First-principles data

With DFT (r2SCAN), we obtain for CsIrAuAs (P4/nmm) a crystallographic density Dx of 9.28 g/cm³, an energy above the lowest-energy combination of other phases of 51 meV atom⁻¹, a cohesive energy Ec of 3.96 eV atom⁻¹ and a DOS at the Fermi level of 0.25 per eV per atom. With r2SCAN+rVV10, we obtain for tetragonal Sn5Sb2Te8 (I4/mmm, tetragonal) a crystallographic density Dx of 6.42 g/cm³, an energy above the lowest-energy combination of other phases of 38 meV atom⁻¹, a cohesive energy Ec of 3.06 eV atom⁻¹ and a DOS at the Fermi level of 0.22 per eV per atom. With DFT (r2SCAN), we obtain for rhombohedral Pb2Na2O3 (R3c, rhombohedral) a crystallographic density Dx of 6.38 g/cm³ and a cohesive energy Ec of 3.65 eV atom⁻¹. Calculations on Na2PdGe (P63/mmc) with DFT (r2SCAN) yield a crystallographic density Dx of 4.28 g/cm³, a cohesive energy Ec of 2.77 eV atom⁻¹ and a DOS at the Fermi level of 0.628 per eV per atom. Calculations on BaTb2MgO5 (Immm) with DFT (r2SCAN) yield a crystallographic density Dx of 7.44 g/cm³ and an energy above the lowest-energy combination of other phases of 8 meV atom⁻¹. Calculations on cubic PbAg3 (Pm-3m, cubic) with DFT (PBEsol) yield a crystallographic density Dx of 11.47 g/cm³, a nearest-neighbor distance averaged over all atoms of 3.006 Å, a length of lattice vector a of 4.251 Å, a mean bond length at the Pb site for 12-fold coordination of 3.006 Å and a mean bond length at the Ag site for 12-fold coordination of 3.006 Å. With DFT (r2SCAN), we obtain for tetragonal Al4Rh2OsRe2 (I4/mmm, tetragonal) a crystallographic density Dx of 11.87 g/cm³, a cohesive energy Ec of 6.11 eV atom⁻¹ and a DOS at the Fermi level of 0.31 per eV per atom. Calculations on cubic ZrB6 (Pm-3m, cubic) (spin polarisation off) with DFT (r2SCAN) yield a crystallographic density Dx of 3.92 g/cm³, a cohesive energy Ec of 6.18 eV atom⁻¹ and a DOS at the Fermi level of 0.23 per eV per atom. Calculations on monoclinic KOH·4H2O (Cm, monoclinic) with r2SCAN+rVV10 yield a crystallographic density Dx of 1.82 g/cm³, an energy above the lowest-energy combination of other phases of 26 meV atom⁻¹ and a cohesive energy Ec of 3.57 eV atom⁻¹. Calculations on orthorhombic BaThO3 (barium thorate) (Pnma, orthorhombic) with DFT (PBE) yield a crystallographic density Dx of 7.50 g/cm³, an energy above the lowest-energy combination of other phases of -21 meV atom⁻¹ and a cohesive energy Ec of 6.86 eV atom⁻¹. When BaThO3 (perovskite type) is measured, the density is 7.68 g/cm³ (X-ray cell volume). With DFT (r2SCAN), we obtain for rhombohedral CsICl2 (cesium dichloroiodide) (R-3m, rhombohedral) a crystallographic density Dx of 3.79 g/cm³ and a cohesive energy Ec of 2.45 eV atom⁻¹. In experiments on CsICl2 (R-3m), the density is 3.86 g/cm³. With r2SCAN+U, we obtain for MnO2 (I-4) a crystallographic density Dx of 3.36 g/cm³ and an energy above the lowest-energy combination of other phases of 418 meV atom⁻¹. In experiments on MnO2 (phase not stated), the density is 5.03 g/cm³ (given as specific gravity). Calculations on monoclinic FeCoSe4 (P2/m, monoclinic) (spin polarisation off) with DFT (r2SCAN) yield a crystallographic density Dx of 7.12 g/cm³, a cohesive energy Ec of 3.52 eV atom⁻¹ and a DOS at the Fermi level of 0.698 per eV per atom. Calculations on trigonal CdRbP7 (P321, trigonal) with DFT (r2SCAN) yield a crystallographic density Dx of 2.66 g/cm³, an energy above the lowest-energy combination of other phases of 29 meV atom⁻¹ and a cohesive energy Ec of 3.09 eV atom⁻¹. Calculations on cubic Be6Os7U4 (Im-3m, cubic) with DFT (r2SCAN) yield a crystallographic density Dx of 15.62 g/cm³, a cohesive energy Ec of 6.13 eV atom⁻¹ and a DOS at the Fermi level of 0.81 per eV per atom. Calculations on monoclinic Lu5Ba2NaO10 (P21/c, monoclinic) with hybrid DFT (HSE06) yield a crystallographic density Dx of 8.38 g/cm³ and an energy above the lowest-energy combination of other phases of 53 meV atom⁻¹. With DFT (r2SCAN), we obtain for trirutile lithium hexafluorogermanate a crystallographic density Dx of 3.66 g/cm³, an energy above the lowest-energy combination of other phases of -72 meV atom⁻¹ and a cohesive energy Ec of 4.34 eV atom⁻¹. With DFT (r2SCAN), we obtain for orthorhombic Al20Mg2Sc (Amm2, orthorhombic) a crystallographic density Dx of 2.69 g/cm³, an energy above the lowest-energy combination of other phases of 57 meV atom⁻¹, a cohesive energy Ec of 3.48 eV atom⁻¹ and a DOS at the Fermi level of 0.33 per eV per atom. With DFT (r2SCAN), we obtain for monoclinic V3Sb2 (C2/m, monoclinic) a crystallographic density Dx of 7.03 g/cm³, an energy above the lowest-energy combination of other phases of 36 meV atom⁻¹, a cohesive energy Ec of 4.06 eV atom⁻¹ and a DOS at the Fermi level of 0.48 per eV per atom. In the lab, V3Sb2 (Fe3Sn2 type, R-3m) shows a density of 7.27 g/cm³ (X-ray density, X-ray diffraction). Calculations on hexagonal SrBa2Si3O9 (P63/m, hexagonal) with DFT (r2SCAN) yield a crystallographic density Dx of 4.11 g/cm³, an energy above the lowest-energy combination of other phases of 62 meV atom⁻¹ and a cohesive energy Ec of 6.22 eV atom⁻¹. With r2SCAN+U, we obtain for triclinic MoTiMn2O6 (P1, triclinic) a crystallographic density Dx of 5.14 g/cm³. Calculations on monoclinic ThCCl (C2/m, monoclinic) with HSE06+D3 yield a crystallographic density Dx of 7.45 g/cm³. With DFT (PBE), we obtain for Ti5PdSb2 (I4/mcm) a crystallographic density Dx of 6.80 g/cm³, an energy above the lowest-energy combination of other phases of 3 meV atom⁻¹, a cohesive energy Ec of 4.93 eV atom⁻¹ and a DOS at the Fermi level of 1.36 per eV per atom. With DFT (PBEsol), we obtain for trigonal Rh2Ca2NaH9 (P-3m1, trigonal) a crystallographic density Dx of 3.91 g/cm³ and a DOS at the Fermi level of 0.20 per eV per atom. Calculations on hexagonal LiClO4·3H2O (P63mc, hexagonal) with r2SCAN+D4 yield a crystallographic density Dx of 2.01 g/cm³ and an energy above the lowest-energy combination of other phases of 11 meV atom⁻¹. In the lab, it shows a density of 1.89 g/cm³. Calculations on Cs2PdSb2 (I4/m) with DFT (r2SCAN) yield a crystallographic density Dx of 4.44 g/cm³, an energy above the lowest-energy combination of other phases of 112 meV atom⁻¹ and a cohesive energy Ec of 2.63 eV atom⁻¹. Calculations on trigonal TiHfCN (P3m1, trigonal) with DFT (PBEsol) yield a crystallographic density Dx of 9.712 g/cm³, a nearest-neighbor distance averaged over all atoms of 2.187 Å, a length of lattice vector a of 3.075 Å, a cell length c of 5.269 Å and a mean Ti-site bond distance (CN = 6) of 2.173 Å. Calculations on orthorhombic Sr2FeNbO6 (strontium iron niobate) (Cmmm, orthorhombic) with r2SCAN+U yield a crystallographic density Dx of 5.51 g/cm³ and an energy above the lowest-energy combination of other phases of 20 meV atom⁻¹. Calculations on SrBr2O4 (Fddd) with DFT (r2SCAN) yield a crystallographic density Dx of 4.43 g/cm³, an energy above the lowest-energy combination of other phases of 228 meV atom⁻¹ and a cohesive energy Ec of 3.08 eV atom⁻¹. Calculations on orthorhombic Pt4NaAs2 (Amm2, orthorhombic) with DFT (r2SCAN) yield a crystallographic density Dx of 11.16 g/cm³, a cohesive energy Ec of 4.59 eV atom⁻¹ and a DOS at the Fermi level of 0.31 per eV per atom. With r2SCAN+rVV10, we obtain for thallium indium disulfide-III a crystallographic density Dx of 6.71 g/cm³, an energy above the lowest-energy combination of other phases of -44 meV atom⁻¹ and a cohesive energy Ec of 3.50 eV atom⁻¹. With DFT (r2SCAN), we obtain for rhombohedral RhAgS2 (R-3m, rhombohedral) a crystallographic density Dx of 5.90 g/cm³, an energy above the lowest-energy combination of other phases of -27 meV atom⁻¹ and a cohesive energy Ec of 4.02 eV atom⁻¹.